formula  space group  method  result
Y2TeSe2  Immm, #71  r2SCAN+rVV10  entropy of lattice vibrations at 50 K 31.0 J/(mol K); entropy of lattice vibrations at 100 K 81.0 J/(mol K); entropy of lattice vibrations at 200 K 154.0 J/(mol K); entropy of lattice vibrations at 298 K 201.0 J/(mol K); entropy of lattice vibrations at 600 K 286.5 J/(mol K); entropy of lattice vibrations at 1000 K 349.5 J/(mol K)
Zr3NbCu2  P4/mmm, #123  r²SCAN  energy above hull (E_hull) 88 meV per atom; cohesive energy 5.25 eV per atom; electronic density of states at the Fermi level N(E_F) 1.00 per eV per atom; unrenormalised electronic heat capacity coefficient 14.10 mJ/(mol K²); density 7.42 g cm⁻³
La4RhIrSe2  P2/m, #10  r2SCAN+rVV10  energy above hull (E_hull) 55 meV per atom; cohesive energy 5.94 eV per atom; electronic density of states at the Fermi level N(E_F) 0.63 per eV per atom; unrenormalised electronic heat capacity coefficient 11.84 mJ/(mol K²); density 7.64 g cm⁻³; formation enthalpy with spin-orbit coupling -1.458 eV per atom
Ta2Mn3Co  R-3m, #166  r²SCAN  energy above hull (E_hull) 64 meV per atom; cohesive energy 5.17 eV per atom; electronic density of states at the Fermi level N(E_F) 0.46 per eV per atom; unrenormalised electronic heat capacity coefficient 6.54 mJ/(mol K²); density 11.8 g cm⁻³; formation enthalpy with spin-orbit coupling -0.122 eV per atom